Crystal, Space group, System, Theory, Remark, Result
HINa2, "P4/nmm, no. 129", -, r2SCAN+rVV10, -, hole self-trapping energy 0.77 eV; depth of the hole polaron level 4.21 eV
AgPdSnS4, Imma, -, r²SCAN, -, shortest Pd–S bond length 2.42 angstrom; shortest Ag–S bond length 2.45 angstrom; shortest Sn–S bond length 2.53 angstrom
Ca5Au2Bi, I4/mcm, -, r²SCAN, -, EFG asymmetry parameter η at the Bi site 0.00
Cr2MnGaC, P4/mmm, -, r²SCAN, -, ΔHf -0.07 eV/atom
HfZrAl, P63/mmc, -, r²SCAN, "metallic, and in good metals electrons carry most of the heat", electronic thermal conductivity LσT at 300 K (Wiedemann–Franz) 15 W m-1 K-1; bulk modulus divided by modulus of rigidity 1.79; speed of longitudinal sound waves 4.91 km s⁻¹; sound velocity vT (shear mode) 2.78 km s⁻¹; Debye-averaged speed of sound 3.09 km s⁻¹; Debye temperature θD 338 K; minimal lattice thermal conductivity (k_min) 0.79 W m-1 K-1
wurtzite GaN, -, C_Ga-H_i complex, HSE, -, metastable charge-state transition level (2+/1+) referenced to the VBM 2.25 eV; metastable charge-state transition level (2+/1+) under the CBM 0.94 eV; metastable charge-state transition level (1+/0) referenced to the VBM 2.16 eV; metastable charge-state transition level (1+/0) under the CBM 1.03 eV
Cd4S2SeTe, "I-42m, no. 121", -, r²SCAN, -, theoretical density 5.246 g/cm³; mean nearest-neighbour (NN) spacing 2.612 angstrom; lattice parameter along the a axis 6.118 angstrom; cell parameter along the c axis 12.19 angstrom; average distance from the Cd site to its 4 nearest neighbors 2.649 angstrom
amorphous Si91Mg9 oxynitride with 60% N, -, -, r2SCAN+rVV10, a learned potential made the glass, harmonic specific heat at 500 K 0.970 J/g·K; harmonic specific heat at 600 K 1.04 J/g·K